D03 Mn3Ge was studied in SevenNet-l3i5 (machine-learned potential), where its cell volume equals 187.9 Å³ and its number of atoms in the cell equals 16.
triclinic KLiSe2O7 (space group P-1, triclinic) was studied in r²SCAN, where its cell volume (Z = 2) equals 313.9 Å³.
hexagonal intermetallic Ti6PdBi2 (space group P-62m, hexagonal) was studied in r²SCAN, where its cell volume (Z = 1) equals 171.0 Å³.
Within LAK, hexagonal potassium phosphide (space group P63cm, hexagonal) is found to have a cell volume of 819.6 Å³ and a number of formula units Z of 6.